Calculated properties

r2SCAN meta-GGA predicts that InZn2Pd4Ca in R-3m, No. 166 has an In 5p orbital occupancy per atom of 2.6 and an occupied In 5p band center relative to the Fermi level of -3.39 eV.
HISS gives Sb6S2Se2Te5 in C2/m, No. 12 a theoretical minimum direct band gap of 0.787 eV.
r2SCAN meta-GGA predicts that V2U2Cs4O13 in Pmmn, No. 59 has a shear modulus of 18.5 GPa, a tensile modulus of 47.0 GPa, a Poisson's coefficient ν of 0.27, a ρ_calc of 5.27 g/cc, a B of 32.1 GPa and a universal anisotropy index A^U of 0.37.
r2SCAN meta-GGA gives PtAuGa4 in P4/mmm a Ga 4p orbital occupancy per atom of 2.0 and an occupied Ga 4p band center relative to the Fermi level of -3.98 eV.
r2SCAN meta-GGA gives Gd5As2O10F in P1 an effective mass of holes in a direction inclined at 13° to [1−1−1] of 4.3 mₑ and an effective mass of holes in a direction inclined at 13° to [111] of 8.0 mₑ.
r2SCAN meta-GGA gives MnP-type iron monoarsenide (remark: not the ground state) a magnetization M of 0.45 μB/atom.
DFT (PBEsol) gives Pd3Pt3Ge2Si in Amm2, No. 38 a bulk elastic modulus of 206 GPa.
G0W0 with the Bethe-Salpeter equation (from r2SCAN) gives ZrGe2O6 in P4_2/mnm, No. 136 a theoretical optical bandgap at the G0W0/BSE level of 4.60 eV, a lowest zero-momentum exciton energy E_X (G0W0/BSE) of 4.60 eV and a theoretical electron–hole binding energy counted in the optical gap E_opt of 0.42 eV.
DFT (PBEsol) predicts that Co3Ge in Fm-3m, No. 225 has an average volume per atom of 11.0 Å3/atom.
r2SCAN meta-GGA predicts that MgSi in P21/m has an elastic constant C46 of -3.1 GPa.
r2SCAN meta-GGA gives Mn2CeSi2 in I4/mmm, No. 139 a formation enthalpy of -0.61 eV atom⁻¹.
DFT (PBEsol) gives molybdenum diarsenide in C2/m, No. 12 (shear strain of +4.5% between the [001] and [010] directions) (remark: without LO-TO splitting) a top zone-centre optical mode of 309 cm-1.